Calculated properties

[r²SCAN+rVV10] monoclinic PbOsBr6 [No. 15]: splitting between the top valence band and the next same-spin band = 0.00 eV
[mBEEF] trigonal HfPt4Se10 [No. 164]: average DOS within approximately ±0.4 eV of the Fermi level = 0.127 states/eV per atom